Computed values

formula, symmetry, method, result
fcc Al, -, PBE+D3, unit cell volume 64.16 Å³; number of atoms in the cell 4
zinc beryllium sulfide Zn3BeS4, P-43m, DFT (r2SCAN), unit cell volume (Z = 1) 145.4 Å³; volume per atom 18.18 Å³
niobium vanadium oxide NbVO5, P4/nmm, PET-MAD-S 1.6 (machine-learned potential), unit cell volume (Z = 2) 189.4 Å³
O6 S1 Ti1 Y1, P312, DFT-PBE, unit cell volume (Z = 1) 103.0 Å³
YAlO3, Pnma, DFT (r2SCAN), unit cell volume (Z = 4) 203.3 Å³
CuPt-ordered Ga0.5Al0.5As, -, GFN1-xTB (tight binding), "unit cell volume (hexagonal axes, 12 atoms) 273.9 Å³"
Al2SbP, I-42d, HSEsol, unit cell volume 385.3 Å³; number of atoms in the cell 16
Mg4Mn3S6Se, R3m, DFT (r2SCAN), "unit cell volume (hexagonal axes, 42 atoms) 963.7 Å³"
SnGe5Si2, I-4, DFT (r2SCAN), unit cell volume (16 atoms) 373.6 Å³
Pb2SnZnTe4, P4/mmm, PET-OMat-S (machine-learned potential), unit cell volume (8 atoms) 259.6 Å³; volume per atom 32.45 Å³
scandium titanium ruthenium boride ScTiRu6B, I-4m2, SevenNet-0 (machine-learned potential), unit cell volume (Z = 2) 257.6 Å³
FePb intermetallic, P6/mmm, r2SCAN+rVV10, unit cell volume (Z = 3) 121.0 Å³; volume per atom 20.17 Å³
barium phosphide Ba3P14, R32, r2SCAN+rVV10, "unit cell volume (hexagonal axes, 51 atoms) 1338 Å³"
TeO2, P-3m1, DFT (r2SCAN), unit cell volume 46.89 Å³; number of formula units Z 1
calcium scandium oxide CaSc2O4, Cmcm, SevenNet-0 (machine-learned potential), unit cell volume (Z = 4) 339.9 Å³
matlockite-type BaFCl, P4/nmm, DFT-PBEsol, unit cell volume 136.5 Å³; number of atoms in the cell 6; volume per atom 22.75 Å³